Computed values

According to r2SCAN meta-GGA, SrScIrO6 (P312) (at 300 K) has a median phonon MFP for thermal transport of 19 nm, a median group speed of heat-conducting phonon modes of 2.2 km s⁻¹ and a thermal-conductivity-weighted median phonon lifetime of 8.1 ps. According to r2SCAN meta-GGA, scandium(III) selenide (Sc$_2$Se$_3$) (C2/c, No. 15) (temperature: 600 K) has a median phonon MFP for thermal transport of 18 nm, a median group speed of heat-conducting phonon modes of 2.4 km s⁻¹ and a thermal-conductivity-weighted median phonon lifetime of 6.7 ps. According to r2SCAN+U, SnNbMoO6 (P42nm) (at 300 K) has a median phonon MFP for thermal transport of 81 nm, a median group speed of heat-conducting phonon modes of 3.6 km s⁻¹ and a thermal-conductivity-weighted median phonon lifetime of 19 ps. At the r2SCAN meta-GGA level, strontium nitride fluoride (Sr$_2$NF) (R$\bar{3}$m, No. 166) (temperature: 300 K) shows a median phonon MFP for thermal transport of 5.8 nm, a median group speed of heat-conducting phonon modes of 2.6 km s⁻¹ and a thermal-conductivity-weighted median phonon lifetime of 2.3 ps. At the r2SCAN+rVV10 level, yttrium osmium bromide (Y$_4$OsBr$_4$) (C2/c, No. 15) (temperature: 600 K) shows a median phonon MFP for thermal transport of 12 nm, a median group speed of heat-conducting phonon modes of 1.9 km s⁻¹ and a thermal-conductivity-weighted median phonon lifetime of 5.8 ps. At the r2SCAN+rVV10 level, orpiment (arsenic trisulfide) (temperature: 600 K) shows a median phonon MFP for thermal transport of 11 nm, a median group speed of heat-conducting phonon modes of 1.9 km s⁻¹ and a thermal-conductivity-weighted median phonon lifetime of 5.3 ps. According to r2SCAN meta-GGA, stetindite (cerium(IV) silicate) (temperature: 600 K) has a median phonon MFP for thermal transport of 16 nm, a median group speed of heat-conducting phonon modes of 3.5 km s⁻¹ and a thermal-conductivity-weighted median phonon lifetime of 4.5 ps. At the r2SCAN meta-GGA level, barium strontium ruthenium oxide (Ba$_2$SrRuO$_6$) (I4/m, No. 87) (temperature: 300 K) shows a median phonon MFP for thermal transport of 2.0 nm, a median group speed of heat-conducting phonon modes of 2.1 km s⁻¹ and a thermal-conductivity-weighted median phonon lifetime of 1.2 ps. At the r2SCAN meta-GGA level, strontium gold oxide (SrAuO$_2$) (C2/m, No. 12) (temperature: 300 K) shows a median phonon MFP for thermal transport of 28 nm, a median group speed of heat-conducting phonon modes of 1.9 km s⁻¹ and a thermal-conductivity-weighted median phonon lifetime of 16 ps. At the r2SCAN meta-GGA level, Sc3IrO6 (R-3) (at 600 K) shows a median phonon MFP for thermal transport of 27 nm, a median group speed of heat-conducting phonon modes of 3.1 km s⁻¹ and a thermal-conductivity-weighted median phonon lifetime of 7.7 ps. According to r2SCAN meta-GGA, AlAg$_2$BO$_4$ (I$\bar{4}$, No. 82) (temperature: 600 K) has a median phonon MFP for thermal transport of 0.92 nm, a median group speed of heat-conducting phonon modes of 2.3 km s⁻¹ and a thermal-conductivity-weighted median phonon lifetime of 0.45 ps. At the r2SCAN+rVV10 level, Sr$_3$SeS$_2$ (P$\bar{3}$m1, No. 164) (temperature: 600 K) shows a median phonon MFP for thermal transport of 16 nm, a median group speed of heat-conducting phonon modes of 2.4 km s⁻¹ and a thermal-conductivity-weighted median phonon lifetime of 6.3 ps. At the r2SCAN+U level, nickel palladium vanadium oxide (NiPdV$_2$O$_8$) (P$\bar{3}$m1, No. 164) (temperature: 600 K) shows a median phonon MFP for thermal transport of 15 nm, a median group speed of heat-conducting phonon modes of 3.0 km s⁻¹ and a thermal-conductivity-weighted median phonon lifetime of 4.1 ps. According to r2SCAN meta-GGA, half-Heusler CoTiAs (F$\bar{4}$3m, No. 216) (temperature: 600 K) has a median phonon MFP for thermal transport of 23 nm, a median group speed of heat-conducting phonon modes of 3.4 km s⁻¹ and a thermal-conductivity-weighted median phonon lifetime of 6.6 ps. According to r2SCAN+rVV10, MgCaSrSbAs (Cmc2$_1$, No. 36) (temperature: 300 K) has a median phonon MFP for thermal transport of 30 nm, a median group speed of heat-conducting phonon modes of 2.1 km s⁻¹ and a thermal-conductivity-weighted median phonon lifetime of 12 ps. At the r2SCAN meta-GGA level, calcium zinc oxide (CaZn$_7$O$_8$) (P3m1, No. 156) (temperature: 300 K) shows a median phonon MFP for thermal transport of 36 nm, a median group speed of heat-conducting phonon modes of 2.5 km s⁻¹ and a thermal-conductivity-weighted median phonon lifetime of 16 ps. At the r2SCAN meta-GGA level, nickel monosilicide (NiSi) (Pmmn, No. 59) (temperature: 300 K) shows a median phonon MFP for thermal transport of 24 nm, a median group speed of heat-conducting phonon modes of 3.8 km s⁻¹ and a thermal-conductivity-weighted median phonon lifetime of 5.8 ps. According to r2SCAN meta-GGA, CdSb$_2$O$_6$ (P$\bar{3}$1m, No. 162) (temperature: 300 K) has a median phonon MFP for thermal transport of 38 nm, a median group speed of heat-conducting phonon modes of 2.7 km s⁻¹ and a thermal-conductivity-weighted median phonon lifetime of 15 ps. At the r2SCAN meta-GGA level, silver aluminum sulfide (AgAl$_5$S$_8$) (F$\bar{4}$3m, No. 216) (temperature: 300 K) shows a median phonon MFP for thermal transport of 18 nm, a median group speed of heat-conducting phonon modes of 2.9 km s⁻¹ and a thermal-conductivity-weighted median phonon lifetime of 6.4 ps. According to r2SCAN meta-GGA, zircon-type yttrium arsenate (I4$_1$/amd, No. 141) (temperature: 300 K) has a median phonon MFP for thermal transport of 37 nm, a median group speed of heat-conducting phonon modes of 3.5 km s⁻¹ and a thermal-conductivity-weighted median phonon lifetime of 9.8 ps. According to r2SCAN meta-GGA, GaCa$_2$GeN (P2$_1$/m, No. 11) (temperature: 600 K) has a median phonon MFP for thermal transport of 20 nm, a median group speed of heat-conducting phonon modes of 2.9 km s⁻¹ and a thermal-conductivity-weighted median phonon lifetime of 6.0 ps. At the r2SCAN+U level, barium nickel neptunium oxide (BaNiNpO$_6$) (C2, No. 5) (temperature: 600 K) shows a median phonon MFP for thermal transport of 8.0 nm, a median group speed of heat-conducting phonon modes of 2.2 km s⁻¹ and a thermal-conductivity-weighted median phonon lifetime of 3.5 ps. At the r2SCAN meta-GGA level, BiZn$_2$O$_6$P (Pnma, No. 62) (temperature: 300 K) shows a median phonon MFP for thermal transport of 22 nm, a median group speed of heat-conducting phonon modes of 2.4 km s⁻¹ and a thermal-conductivity-weighted median phonon lifetime of 9.5 ps. At the r2SCAN+U level, Li2MnSiO4 (Pmn21) (at 300 K) shows a median phonon MFP for thermal transport of 66 nm, a median group speed of heat-conducting phonon modes of 3.3 km s⁻¹ and a thermal-conductivity-weighted median phonon lifetime of 17 ps. At the r2SCAN meta-GGA level, TbSeO$_3$Cl (Pnma, No. 62) (temperature: 300 K) shows a median phonon MFP for thermal transport of 19 nm, a median group speed of heat-conducting phonon modes of 2.2 km s⁻¹ and a thermal-conductivity-weighted median phonon lifetime of 6.8 ps. At the r2SCAN+U level, strontium manganese oxide (Sr$_4$Mn$_3$O$_{10}$) (Cmce, No. 64) (temperature: 600 K) shows a median phonon MFP for thermal transport of 2.0 nm, a median group speed of heat-conducting phonon modes of 2.7 km s⁻¹ and a thermal-conductivity-weighted median phonon lifetime of 0.80 ps.